Calculated properties

Task: estimate the r2SCAN+rVV10 result for triclinic C9H12BIO5 (#2).
Answer: mean atoms-in-molecules (AIM) charge on C 0.24 e, mean atoms-in-molecules (AIM) charge on H 0.15 e, mean atoms-in-molecules (AIM) charge on B 2.31 e, mean atoms-in-molecules (AIM) charge on O -1.28 e and mean atoms-in-molecules (AIM) charge on I 0.12 e

Q: What does r²SCAN give for α-potassium tetrafluoroargentate(II)?
A: The mean atoms-in-molecules (AIM) charge on K is 0.90 e, the mean atoms-in-molecules (AIM) charge on Ag is 1.21 e and the mean atoms-in-molecules (AIM) charge on F is -0.75 e.